DFT results

r2SCAN+SOC run on silver zirconium phosphate (R-3c), electrons in the conduction band (remark: The electrons are so heavy that they may hop rather than move in bands, which the calculation assumes) finished: thermopower S with 1e+18 carriers/cm³ at 900 K = -827 μV K⁻¹, thermopower S with 1e+19 carriers/cm³ at 900 K = -629 μV K⁻¹, thermopower S with 1e+20 carriers/cm³ at 900 K = -431 μV K⁻¹, thermopower S with 1e+21 carriers/cm³ at 900 K = -237 μV K⁻¹
r²SCAN run on Ta4NbOs3 (Pmmm) finished: compression modulus = 275 GPa
r²SCAN run on Ca3In2Ga3 (Cmcm) finished: ρ × λ (worst axis) = 53.0 ×10⁻¹⁶ Ω m²
r2SCAN-L run on V6CrMo3Al2 (I4mm) (remark: doubtful: it includes the strain energy of another functional's geometry) finished: formation energy from the elements = -0.1 eV per atom
r²SCAN run on Ta3V3Pt2 (Pmm2) finished: nearest-neighbour Ta–V distance = 2.48 Å, V–V nearest-neighbor distance = 2.48 Å, Ta–Ta nearest-neighbor distance = 2.54 Å, nearest-neighbour Ta–Pt distance = 2.76 Å, nearest-neighbour V–Pt distance = 2.77 Å
r2SCAN+rVV10 run on VH2(111)/TiN(100) junction finished: work per unit area to separate the interface into two free surfaces = 1.22 J/m^2, d_min (film–substrate) = 1.87 Å, interfacial contact potential = 1.69 eV
r²SCAN run on α-aluminum phosphate (remark: signs depend on the cell's orientation) finished: Pockels tensor component r11 = -0.28 pm/V, Pockels tensor component r41 = -0.03 pm/V
HSE06 run on Cs2RbAlAs2 (Ibam) finished: theoretical Eg (direct) = 1.23 eV, theoretical Eg^SOC = 1.23 eV
HSE06+SOC run on AgScTe2 (P-3m1), holes in the valence band finished: thermopower S with 1e+18 carriers/cm³ at 300 K = 298 μV K⁻¹, thermopower S with 1e+19 carriers/cm³ at 300 K = 126 μV K⁻¹, thermopower S with 1e+20 carriers/cm³ at 300 K = 36 μV K⁻¹
r²SCAN run on BaSr2Y6O12 (P-6), at 300 kelvin finished: lattice thermal conductivity κL = 3.0 W m⁻¹ K⁻¹, isotopically pure lattice thermal conductivity = 3.0 W m⁻¹ K⁻¹, lattice thermal conductivity at a grain size of 100 nm = 2.4 W m⁻¹ K⁻¹, lattice thermal diffusivity = 1.3 mm²/s, heat capacity at constant volume (Cv) = 2.32 MJ/(m³ K), heat-capacity-weighted anharmonic linewidth (% of frequency) = 3.5
r²SCAN run on Cu3Ti4O12 (Im-3) finished: average volume per atom = 10 Å³/atom
DD-r2SCANH run on Pb4CdSTe4 (R-3m), +1.6% biaxial strain in the (0001) plane, other dimensions held finished: theoretical band-gap energy = 1.0 eV
mBEEF run on RbKCaSnO4 (P2/m) finished: electron effective mass m* = 0.37 mₑ
r²SCAN run on AgTeO3 (P2_1/m) finished: compression modulus = 82 GPa
PET-MAD-S 1.6 (machine-learned potential) run on Hf3Ti3Te4Se2 (R32), 1 + 1 superlattice finished: compression modulus = 104 GPa
r²SCAN run on SnTa3(PO4)6 (R3) finished: electron effective mass m* = 3.40 mₑ